Calculated properties

| Compound | Symmetry | Method | Result |
|---|---|---|---|
| HfZr3O8 | I-42m | DFT (PBE) | unit-cell volume 276.3 Å³; number of formula units Z 2 |
| Al4As3P | No. 25 | DFT (LDA) | cell volume 173.7 Å³; number of formula units Z 1 |